Simulation summary

When Ta₂Ni₃ (Immm, #71) is calculated with r2SCAN, the magnetic moment per formula unit is 0.79 μB.